{"compound": "hexagonal SbSe", "space_group": "P63/mmc", "method": "GGA-PBEsol", "conventional cell volume (Z = 2) [Å³]": 97.80}
{"compound": "Nb2W5", "space_group": "R-3m", "method": "DFT-LDA", "conventional cell volume (hexagonal axes) [Å³]": 334.0, "number of formula units Z": 3}
{"compound": "tetragonal RbNa2BN2", "space_group": "I4/mmm", "method": "PET-MAD-S 1.6 (machine-learned potential)", "conventional cell volume [Å³]": 187.4, "number of formula units Z": 2}
{"compound": "monoclinic Ba2AgAuSb2", "space_group": "Pc", "method": "SevenNet-0 (machine-learned potential)", "conventional cell volume (12 atoms) [Å³]": 392.7}
{"compound": "monoclinic lithium tantalate", "space_group": "C2/m", "method": "SevenNet-0 (machine-learned potential)", "conventional cell volume (Z = 4) [Å³]": 247.0}
{"compound": "trigonal Ti3NbAl2N2", "space_group": "P3m1", "method": "GGA-PBEsol", "conventional cell volume [Å³]": 105.1, "number of atoms in the cell": 8, "volume per atom [Å³]": 13.13}
{"compound": "orthorhombic ordered AlP0.75As0.25", "space_group": "Amm2", "method": "GGA-PBEsol", "conventional cell volume [Å³]": 336.9, "number of atoms in the cell": 16}
{"compound": "cubic double perovskite strontium aluminum tantalate", "method": "GGA-PBEsol", "conventional cell volume (40 atoms) [Å³]": 469.0, "volume per atom [Å³]": 11.72}